We ran DFT-PBEsol on orthorhombic AlCe<sub>2</sub>Si<sub>3</sub> (space group Imm2) and found that its probability of the Ce 4f⁰ configuration (Kondo model) is 7 % and its mean 4f hybridization function Δ(E) between E<sub>F</sub> − 3 eV and E<sub>F</sub> is 82 meV.